Nb5Pt4Zn in P4/mmm by r²SCAN -> unit cell volume (10 atoms) 160.8 Å³
ZrNb4 in R-3m, #166 by OFR2 -> volume of the conventional unit cell (hexagonal axes) 277.1 Å³, number of formula units Z 3
Ir4Fe in R-3m, #166 by PET-OMat-S (machine-learned potential) -> cell volume (hexagonal axes, Z = 3) 211.1 Å³
LaYNi2Te5 in P21/m, #11 by r²SCAN+rVV10 -> unit cell volume (Z = 4) 954.0 Å³
CuZnO2 in P3m1 by r²SCAN -> volume of the conventional unit cell 46.16 Å³, number of formula units Z 1, volume per atom 11.54 Å³
La4AsSe7 in P-4m2, #115 by SevenNet-0 (machine-learned potential) -> volume of the unit cell (12 atoms) 309.5 Å³, volume per atom 25.79 Å³
Bi-V by MACE-MPA-0 (machine-learned potential) -> unit cell volume 62.77 Å³, number of atoms in the cell 2
ScCu3Al2O6 in P-3m1, #164 by PET-MAD-S 1.6 (machine-learned potential) -> unit cell volume (Z = 1) 130.3 Å³, volume per atom 10.86 Å³
Ti3Co4Be7Si in R-3m, #166 by r²SCAN -> volume of the unit cell (hexagonal axes) 944.1 Å³, number of formula units Z 6
Rh4NiAuZn6 in I4/mmm by GGA-PBEsol -> conventional cell volume (Z = 2) 318.0 Å³
YRhIrSi2 in P4/nmm, #129 by r²SCAN -> unit cell volume 165.3 Å³, number of formula units Z 2
epsilon-InSe by r²SCAN+D3(BJ) -> volume of the unit cell (8 atoms) 236.6 Å³, volume per atom 29.57 Å³
Sr2Ca2Sb2Se in I4/mmm, #139 by HSE -> cell volume (14 atoms) 488.6 Å³
In4Te3N in Pm-3m by r²SCAN -> unit cell volume (Z = 1) 213.1 Å³
Hf2NbRu2Cu in P4mm, #99 by GGA-PBEsol -> unit cell volume (6 atoms) 96.15 Å³, volume per atom 16.02 Å³
Sr8Ga16S31 in P1 by r²SCAN -> cell volume V 1316 Å³, number of atoms in the cell 55
Cs2MgI2Cl2 in I4/mmm, #139 by r²SCAN -> unit-cell volume 524.2 Å³, number of formula units Z 2, volume per atom 37.44 Å³
PbS2 in I4/mcm, #140 by GGA-PBEsol -> cell volume 275.2 Å³, number of formula units Z 4
Al2CS in R3m, #160 by LDA -> unit cell volume (hexagonal axes, 12 atoms) 179.9 Å³
MoAg in Pm-3m, #221 by GGA-PBE -> volume of the conventional unit cell (Z = 1) 33.31 Å³, volume per atom 16.66 Å³
K2SCl4Br2 in I4/m, #87 by HSE -> unit cell volume (Z = 2) 512.7 Å³
Ti3O5(OH)2 in C2/m by optB86b-vdW -> unit cell volume 556.3 Å³, number of atoms in the cell 48, volume per atom 11.59 Å³
Ti3NiPd2Ge3 in Amm2, #38 by GGA-PBEsol -> unit-cell volume (Z = 2) 263.7 Å³
MoAlSiH in Pnma, #62 by r²SCAN -> volume of the conventional unit cell 180.8 Å³, number of formula units Z 4